Simulation summary

Tm6PuO12 (R-3)
functional: DFT (r2SCAN)
electron density of states mass: 13 m_e
effective density of conduction states at 300 K: 1.2e+21 per cm³
distance to the next conduction band of its spin: 0.00 eV
distance to the conduction bottom of the other spin: 0.60 eV
hole mass: 15 m_e
hole density of states mass: 9.2 m_e